compound & symmetry & theory & remark & result \\
\hline
orthorhombic CuC$_4$N$_3$ & Ima2 & r²SCAN+D3(BJ) & doubtful: it relaxed to a cell whose proportions differ from the given one's by over 8% & cell volume (Z = 4) 433.7 Å³ \\
monoclinic CsCo$_3$O$_6$ & C2/m & r²SCAN+U & - & unit cell volume (Z = 2) 289.8 Å³ \\
delafossite CuGaO$_2$ & R$\bar{3}$m & PET-OMat-S+D3(BJ) (machine-learned potential) & - & unit cell volume (hexagonal axes) 133.3 Å³; number of formula units Z 3 \\
trigonal InGaAlAs$_3$ & P3m1 & r2SCAN & - & unit-cell volume (Z = 1) 147.9 Å³ \\
monoclinic Zr$_3$InN & C2/m & r2SCAN & - & unit cell volume 373.4 Å³; number of atoms in the cell 20 \\
GaInP2 & C2/m & PBEsol & - & unit-cell volume 363.4 Å³; number of formula units Z 4 \\
monoclinic BaSrMgGa$_2$Bi$_4$ & Cm & PBEsol & - & volume of the unit cell (18 atoms) 537.2 Å³; volume per atom 29.84 Å³ \\
tetragonal Ga$_4$GeSb$_2$Se & I$\bar{4}$ & r2SCAN & - & unit cell volume (16 atoms) 419.8 Å³; volume per atom 26.24 Å³ \\
orthorhombic Zr$_3$As$_2$O$_3$ & Cmcm & SevenNet-l3i5 (machine-learned potential) & - & unit cell volume 603.3 Å³; number of formula units Z 4; volume per atom 18.85 Å³ \\
Zr2CN & P4/mmm & PBEsol & - & volume of the unit cell 49.10 Å³; number of atoms in the cell 4; volume per atom 12.27 Å³ \\
Sr4Bi2O & I4/mmm & r²SCAN+rVV10 & - & conventional cell volume 436.1 Å³; number of formula units Z 2 \\
tetragonal Nb$_4$V$_3$Mn$_{11}$ & P4/mmm & PBEsol & - & cell volume 223.4 Å³; number of atoms in the cell 18 \\
alpha-Ti & P6$_3$/mmc & LDA & - & volume of the conventional unit cell 32.21 Å³; number of atoms in the cell 2; volume per atom 16.11 Å³ \\
trigonal SrCaPd$_2$Ga$_2$ & P$\bar{3}$m1 & MACE-MPA-0 (machine-learned potential) & - & unit-cell volume (6 atoms) 139.1 Å³ \\
orthorhombic Ge$_7$C$_3$ & Imm2 & SevenNet-l3i5 (machine-learned potential) & doubtful: it relaxed to a cell whose proportions differ from the given one's by over 8% & unit cell volume 324.0 Å³; number of atoms in the cell 20; volume per atom 16.20 Å³ \\
InPaO4 & I41/amd & r2SCAN & - & unit-cell volume (Z = 4) 297.8 Å³ \\
cubic RhRuAl$_2$ & Fm$\bar{3}$m & BEEF-vdW & - & unit-cell volume (16 atoms) 216.9 Å³ \\
monoclinic K$_2$TaO$_3$(OH) & Cm & r2SCAN & - & unit cell volume 219.4 Å³; number of atoms in the cell 16 \\
MgFeGe2 & Cmcm & r2SCAN & - & volume of the unit cell 250.1 Å³; number of atoms in the cell 16; volume per atom 15.63 Å³ \\
cubic IrPb & Pm$\bar{3}$m & r2SCAN & - & conventional cell volume 38.34 Å³; number of atoms in the cell 2 \\
monoclinic ZrWO$_5$ & Pm & PBEsol & - & unit-cell volume 95.88 Å³; number of formula units Z 1 \\
monoclinic RbLiZnO$_2$ & C2/m & r²SCAN+D4 & - & unit-cell volume 270.2 Å³; number of atoms in the cell 20; volume per atom 13.51 Å³ \\
orthorhombic Sc$_2$HfN$_2$ & Immm & AM05 & - & unit cell volume (10 atoms) 136.4 Å³; volume per atom 13.64 Å³ \\
trigonal Li$_2$TiN$_2$ & P$\bar{3}$m1 & optB86b-vdW & - & unit cell volume (5 atoms) 43.75 Å³ \\
orthorhombic BaCd$_2$As$_2$ & Pnma & HSE06+D3 & - & conventional cell volume (Z = 4) 515.2 Å³ \\
tetragonal Fe$_4$IrPdGe$_2$ & P$\bar{4}$m2 & HSE06 & doubtful: it relaxed to a cell whose proportions differ from the given one's by over 8% & unit-cell volume 106.2 Å³; number of formula units Z 1 \\
orthorhombic Cu$_3$Co & Immm & EAM (force field) & - & volume of the unit cell 96.85 Å³; number of atoms in the cell 8 \\
tetragonal Ti$_4$NbN$_4$ & I4/m & rev-vdW-DF2 & - & unit-cell volume (Z = 2) 192.9 Å³ \\
tetragonal MnCo$_2$Al & P4$_2$/mmc & PBEsol & - & unit cell volume 178.5 Å³; number of formula units Z 4 \\
NiAl & P213 & PBE & - & unit-cell volume (8 atoms) 99.03 Å³ \\
rhombohedral ScIn$_3$O$_6$ & R3 & PBEsol & - & unit-cell volume (hexagonal axes) 373.6 Å³; number of formula units Z 3 \\
Y2Mg17Ru4 & I-42m & r2SCAN & - & volume of the unit cell (46 atoms) 982.6 Å³ \\